First-principles data

formula	space group	case	theory	remark	result
NdBi2O4Cl	P4/mmm	(102) surface, ending in O over O and Bi	DFT (r2SCAN)	4f levels left out	average surface stress (f_xx + f_yy)/2 (positive in tension) 0.9 N/m
Y3AgSiSe7	R3	-	r2SCAN+rVV10	-	m_h* along the lightest direction 1.14 m₀; maximum eigenvalue of the hole effective-mass tensor 1.27 m₀; absolute VBM offset between spin channels 0.00 eV; energy separation to the next band at the valence band maximum 0.48 eV
ZrY3Sb5	P63/mcm	-	r2SCAN+rVV10	-	worst-axis ρ_0λ 47.2 ×10⁻¹⁶ Ω m²
LaMgAg4Zn2	R-3m	-	DFT (r2SCAN)	-	unscreened Drude plasma frequency ħω_p 5.39 eV; smallest eigenvalue of the unscreened plasma frequency tensor 4.02 eV; lowest plasmon frequency 9.06 eV; plasmonic figure of merit −ε′/ε″ at 633 nm 1.2; fraction of incident sunlight absorbed by an opaque specimen 26 %; luminous transmittance of a 10 nm thick film 37 %